Calculated properties

Cu2AlGaS4 [I-4], 1 + 1 superlattice by DFT-PBEsol → median energy of the optical transitions 5.398 eV
ZnSiP2 [Pna21], +0.75% uniaxial strain along [100] by DFT-r2SCAN → median energy of the optical transitions 4.827 eV, energy relative to the unstrained cell 0.495 meV/atom, uniaxial stress, positive in tension 1.171 GPa
2H beta-gallium selenide, +0.5% uniaxial strain along [0001] by rev-vdW-DF2 → median energy of the optical transitions 4.316 eV, energy relative to the unstrained cell 0.001 meV/atom, uniaxial stress, positive in tension 0.160 GPa